DFT results

## InMgCu2S4 (I-42m)
r2SCAN results
density: 3.97 g/cm³

## Cs2Tl2NiPdSe4 (Pmm2), 1 + 1 superlattice
HSE06 results
density: 6.274 g/cm³
mean distance to the nearest neighbour: 2.797 Å
lattice constant a: 3.702 Å
lattice constant b: 8.225 Å
lattice constant c: 10.04 Å
mean distance from Pd to its 4 nearest neighbours: 2.475 Å

## NbTaY2O8 (I-4), 1 + 1 superlattice
r2SCAN results
density: 6.486 g/cm³
mean distance to the nearest neighbour: 1.955 Å
lattice constant a: 5.201 Å
lattice constant c: 10.97 Å
mean distance from Nb to its 4 nearest neighbours: 1.875 Å
mean distance from Ta to its 4 nearest neighbours: 1.882 Å

## ZrNb3C4 (R-3m)
r2SCAN results
density: 7.44 g/cm³
energy above competing phases: 9 meV/atom
cohesive energy: 7.67 eV/atom
states at Fermi level: 0.34 per eV per atom

## a-Si32.7Al4O46.8N16.4
a learned potential results
density: 2.534 g/cm³
number density: 76.042 atoms/nm³
mean coordination of the cations: 4.006

## La2Te3 (I-42d), no spin
r2SCAN+rVV10 results
density: 6.50 g/cm³
cohesive energy: 5.07 eV/atom
expt.: La2Te3 (I-43d): cohesive energy = 4.76 eV per atom (heats of formation); La2Te3 (Th3P4-defect structure, I-43d): density = 6.6 g/cm³

## OsTm3 (Pnma)
r2SCAN results
density: 11.58 g/cm³
states at Fermi level: 0.61 per eV per atom

## Ti2HfZrRh12 (I4/mmm)
r2SCAN results
density: 11.41 g/cm³
mean distance to the nearest neighbour: 2.700 Å
lattice constant a: 7.764 Å
lattice constant c: 7.726 Å
mean distance from the Ti site to its 12 nearest neighbours: 2.718 Å

## NiLaGe3 (I4mm)
r2SCAN results
density: 7.34 g/cm³
cohesive energy: 4.68 eV/atom
states at Fermi level: 0.223 per eV per atom

## Mo2SiO6 (C2/m)
r2SCAN results
density: 5.23 g/cm³
energy above competing phases: 352 meV/atom
cohesive energy: 5.73 eV/atom
states at Fermi level: 0.17 per eV per atom

## rock-salt ZnO (Fm-3m)
PBEsol results
density: 6.964 g/cm³
mean distance to the nearest neighbour: 2.133 Å
lattice constant a: 4.266 Å
mean distance from Zn to its 6 nearest neighbours: 2.133 Å
expt.: density = 6.91 g/cm³ (rock salt), a = 4.28 Å (rock-salt (NaCl), metastable, retained after pressure release, energy-dispersive X-ray diffraction)

## HgMg3Se4 (R-3m)
PBEsol results
density: 5.809 g/cm³
mean distance to the nearest neighbour: 2.748 Å
lattice constant a: 3.907 Å
lattice constant c: 38.24 Å
mean distance from the Hg site to its 6 nearest neighbours: 2.831 Å